DFT results

Formula & Symmetry & Method & Unit cell volume (6 atoms) [Å³] \\
\hline
Ge2Sn & P-3m1 & DFT-PBE & 168.3 \\